Calculated properties

Crystal; Symmetry; Theory; Result
Cl₆Cs₂GeSn; P4/mmm, no. 123; DFT-PBEsol; cell volume V (10 atoms) 309.9 Å³
Ac₂O₃; Pbcn, no. 60; DFT-r2SCAN; "cell volume V (20 atoms) 385.2 Å³; volume per atom 19.26 Å³"
GaSbO4; Pnc2; DFT-PBEsol; cell volume V (Z = 2) 128.3 Å³
AlF₆Y; Fm-3m, no. 225; DFT-r2SCAN; cell volume V (Z = 4) 502.1 Å³